DFT results

Within an index that was given by hand, LaIrSi3 (space group I4mm) (gap: HSE06) (remark: with an index that was given by hand) is found to have a mask-induced best-focus difference between two pitches of 14.5 nm, a thickness for OD 3 at 193 nm of 48 nm, a dense-line contrast of the mask of 91.9 %, a refractive index n of the film at 193 nm of 0.90 and a 193 nm k value of the film of 2.34.